{"formula": "non-crystalline S53As36Sb11", "xc": "r²SCAN+D3", "remark": "a learned potential made the glass", "calculated electronic gap not counting tail states [eV]": 1.918}